Simulation summary

ScZn3 (Pnma, #62) | r2SCAN | hyperbolic window width 0.00 eV | interband ε_2 averaged over 800–2500 nm 37
Mn3FeAs2 (P4mm, #99) | r2SCAN | atomic volume 15 Å³ per atom
Mg5CdS6 (C2/m, #12), Al_Mg, Wyckoff position 2a at (0, 0, 0), chemical potentials most favourable to the defect | r²SCAN with HSE06 band edges | E_form at the VBM (q = +1) -1.48 eV | E_form at the VBM (q = 0) 1.57 eV
NaYbSiO4 (Pnma, #62) | r2SCAN | hole effective mass along [010] 1.8 m_e | hole mass along the a-axis 7.5 m_e | hole effective mass along [001] 8.1 m_e
melt-quenched amorphous Si0.57Ca0.17B0.14Mg0.12O1.64 | r²SCAN+rVV10 (remark: a learned potential made the glass) | density (d) 2.546 g cm⁻³ | Young's modulus of elasticity 66.7 GPa | mean cationic coordination number ⟨CN⟩ 4.28 | mean bond distance 1.829 Å | formation energy -2.99 eV atom⁻¹
double perovskite strontium gadolinium tantalate | r2SCAN | electron effective mass m_e* along the b direction 0.76 m_e | m_e* at 3° from the ab-plane normal 0.83 m_e | electron effective mass at 3° from the a axis 0.89 m_e
Y4Ru2CuZn (R-3m, #166) | r2SCAN | interband imaginary permittivity ε″ at 3 eV 9.0 | interband imaginary permittivity ε″ at 5 eV 11
MgAl2B28 (P1, #1) | r2SCAN | DOS effective mass m_d* of the conduction band 1.5 m_e | 300 K effective density of conduction-band states N_C 4.6e+19 per cm³ | ΔE to next CB 0.84 eV | hole effective mass 1.2 m_e | density of states effective mass of holes 2.1 m_e | effective density of states in the valence band at 300 K 7.6e+19 per cm³